First-principles data

- monoclinic AsSbSr (space group Cm), recoil-free γ-ray resonance absorption by antimony-121: r2SCAN+rVV10 mean isomer shift against InSb -0.96 mm/s